formula & space group & method & result \\
\hline
Ta₂NbSe₆H₃ & Cm & r2SCAN+D3(BJ) & conventional cell volume (Z = 2) 403.8 Å³; volume per atom 16.82 Å³ \\
Ba₃ZnN₂O & P4/mmm & LDA & conventional cell volume (Z = 1) 146.3 Å³ \\
CoIn₆Bi₂ & P6̄2m & r2SCAN+rVV10 & conventional cell volume 225.0 Å³; number of formula units Z 1 \\
Na4AgAu3Te2Se2 & Fmm2 & PBEsol & conventional cell volume (48 atoms) 1095 Å³ \\
ZrSiGeO₆ & P2 & PBE & conventional cell volume 168.4 Å³; number of formula units Z 1 \\
TiFePt₂ & Fmmm & r2SCAN+rVV10 & conventional cell volume (Z = 4) 228.7 Å³ \\
C₇H₆N₂ & P2₁ & r2SCAN+D3(BJ) & conventional cell volume 277.7 Å³; number of atoms in the cell 30 \\
indium monosulfide (InS) & P3̄m1 & r2SCAN+rVV10 & conventional cell volume (Z = 2) 105.3 Å³; volume per atom 26.33 Å³ \\
CdAlBr₃Cl & P1̄ & HSE06+D3 & conventional cell volume 357.2 Å³; number of formula units Z 2 \\
perovskite yttrium scandate & - & PBEsol & conventional cell volume (20 atoms) 241.8 Å³ \\
ZnSb2 & P41212 & HSEsol & conventional cell volume 729.6 Å³; number of atoms in the cell 24 \\
Pt₅Ni₇ & Cm & EAM (force field) & conventional cell volume 294.1 Å³; number of atoms in the cell 24 \\
NaNb₆Se₈ & P3̄ & r2SCAN+rVV10 & conventional cell volume (Z = 1) 304.2 Å³ \\
In₃P₂As & I4̄m2 & PBE & conventional cell volume 328.0 Å³; number of formula units Z 2 \\
MgPdF5 & Cm & r²SCAN & conventional cell volume (Z = 4) 393.4 Å³ \\
GaVF3 & R3m & r2SCAN+U & conventional cell volume (hexagonal axes, 15 atoms) 216.0 Å³ \\